## Cs2LiAl3F12 in R-3m
r2SCAN shifted to the HSE06 gap results
RI (long-wavelength limit): 1.44
optical dielectric constant: 2.06
n at 589 nm: 1.44
long-wavelength birefringence: 0.002
birefringence at 589 nm: 0.002
νd: 110

## Ba2BiMnS5 in Cmc21, at 300 kelvin
r2SCAN+rVV10 results
median heat-carrier speed in the least thermally conductive direction: 1.4 km/s
median phonon scattering time for heat-carrying modes in the direction of poorest heat conduction: 14 ps

## Li4MoO5 in P-1
DFT (r2SCAN) results
stiffness matrix element C45: 25.8 GPa
stiffness matrix element C46: 12.2 GPa
stiffness matrix element C56: -0.2 GPa

## CuPtTe4 in P2/m
r2SCAN+rVV10 results
enthalpy of formation: -0.2 eV atom⁻¹

## Hf4ZnC2As in P-6m2
DFT (r2SCAN) results
V/N: 16 Å³/atom

## scheelite ScVO4, Pr_Sc, Δμ at the growth limit of lowest defect ΔHf
r2SCAN with HSE06 band edges results
remark: further charges may be stable
formation energy with the Fermi level at midgap: 0.99 eV

## CdCl2-type CoCl2 in R-3m
rev-vdW-DF2 results
lattice parameter a: 3.490 Å
lattice constant c: 17.138 Å
experiment: a = 3.544 Å (CdCl2 type)

## Zn16Si16Sb31N in C2, (10-1) face
DFT (r2SCAN) results
surface energy per unit area: 0.7 J m-2

## RhGeO4 in I41md
DFT (r2SCAN) results
wavelength of the dip in R(λ): 440 nm
reflectivity at the dip: 19 %

## X2 phase Y2SiO5, H_i
r2SCAN with HSE06 band edges results
charge-state transition level (+1/-1) referenced to the VBM: 4.18 eV
charge-state transition level (+1/-1) under the CBM: 2.33 eV

## Rb2LiScF6 in Fm-3m
HSE06+BSE results
Eb (lowest direct exciton): 3.144 eV
optical gap (lowest bright exciton): 6.622 eV
refractive index n at 589 nm with electron-hole interaction: 1.565

## NaTl2BiF6 in P21/c
DFT (r2SCAN) results
per-atom electron population of the occupied Bi(6p) states: 1.0
centroid of the occupied Bi 6p PDOS (E_VBM = 0): -3.98 eV
per-atom electron population of the occupied F(2p) states: 5.6
centroid of the occupied F 2p PDOS (E_VBM = 0): -2.60 eV

## Sc2MgPt2 in Immm
DFT (r2SCAN) results
magnitude of CQ(Mg): 17.9 MHz
highest Mg NQR frequency: 5.13 MHz

## GaAs(100) with a ZrAl3 overlayer
DFT (r2SCAN) results
specific interfacial energy: 0.85 J m-2

## DyRh3Si2 in P6/mmm
DFT (r2SCAN) results
stiffness matrix element C11: 332 GPa
stiffness matrix element C12: 87.9 GPa
stiffness matrix element C13: 129 GPa
stiffness matrix element C33: 394 GPa
stiffness matrix element C44: 99.5 GPa

## BaCaGa2 in Pnma
DFT (r2SCAN) results
absorptive part ε2 of the interband dielectric function averaged from 800 to 2500 nm: 20

## Ba2SnAs2 in P21/c
r2SCAN+rVV10 shifted to the HSE06 gap results
refractive index at 589 nm in a direction 7° from the a axis: 3.26
n (E ∥ b, λ = 589 nm): 3.46
index of refraction at 589 nm almost perpendicular to the ab-plane: 4.00

## Ca2LaRh in Cmcm
DFT (r2SCAN) results
Re εr at 633 nm wavelength: -0.67
ε″(633 nm): 15

## VNi2Ru in P4/mmm
DFT (r2SCAN) results
remark: metallic, and in good metals electrons carry most of the heat
K/μ: 1.96
longitudinal wave speed cL: 6.64 km/s
transverse sound velocity: 3.66 km/s
average sound velocity: 4.08 km/s
Debye temperature θD: 534 K
theoretical minimum κL: 1.5 W/(m·K)

## C15H13MnNO5 in P-1
r2SCAN+rVV10 results
energy above the convex hull: 205 meV per atom
cohesive energy (E_coh): 5.16 eV atom⁻¹
volumetric mass density: 1.65 g/cm^3

## LaAuZnAl2 in I-4m2
DFT (r2SCAN) results
unscreened plasma energy of the conduction electrons: 5.42 eV
lowest principal unscreened plasma frequency: 5.26 eV
lowest-energy plasmon: 13.11 eV
total solar absorptance of an opaque surface: 40 %
visible light transmission (VLT) through a 10 nm film: 22 %
width of the photon-energy range with hyperbolic dispersion: 0.00 eV

## Pt8Al2Si in C2/m
DFT (r2SCAN) results
plasma frequency: 3.68 eV
rms electron group velocity at EF: 4.61 ×10⁵ m/s
product of electrical resistivity ρ and carrier mean free path λ: 18.3 ×10⁻¹⁶ Ω m²
ħω_p,min: 2.83 eV
maximum plasma frequency: 4.09 eV
product of resistivity and electron mean free path along the most favourable axis: 15.0 ×10⁻¹⁶ Ω m²

## Al2SnTe in I-42d
r2SCAN+rVV10 shifted to the HSE06 gap results
RI (long-wavelength limit): 3.30
optical dielectric constant: 10.9
n at 589 nm: 4.30
long-wavelength birefringence: 0.032
birefringence at 589 nm: 0.196
energy at which direct absorption first reaches 1 per micrometre: 1.97 eV

## ErSi2 in P6/mmm
PBEsol+U results
remark: not the ground state; doubtful: the run may have ended in a false, metastable or unconverged electronic or spin state
lowest optical-branch frequency at the BZ center (negative for an imaginary mode): 85.10 cm-1